Calculated properties

At the HSE06+SOC level, the InAlP (68.75% In)/InAlP (50% In) interface (substrate: In0.25Ga0.75As(001)) shows a CBO (In0.5Al0.5P − In0.6875Al0.3125P) of -0.118 eV, a VBO (In0.6875Al0.3125P − In0.5Al0.5P) of 0.0611 eV, a calculated band gap of In0.6875Al0.3125P of 2.09 eV and a calculated band gap of In0.5Al0.5P of 2.03 eV.
At the DFT (r2SCAN) level, Y6Au2C (space group P21/c) shows a Drude plasma energy ħΩ_p of 1.58 eV, an RMS Fermi velocity of 1.44 ×10⁵ m/s, a resistivity–mean free path product (ρλ) of 31.6 ×10⁻¹⁶ Ω m², a lowest Drude plasma frequency of 1.37 eV, a maximum Drude plasma frequency of 1.75 eV and a product of resistivity and electron mean free path along the most favourable axis of 25.5 ×10⁻¹⁶ Ω m².
At the DFT (r2SCAN) level, AlCoSi(100) surface (space group P21/m, monoclinic) (non-spin-polarized) shows an E_surf of 1.36 J/m2.
According to DFT (r2SCAN), FeTaAs (space group Pnma, orthorhombic) has a net magnetization of 0.00 μB per atom.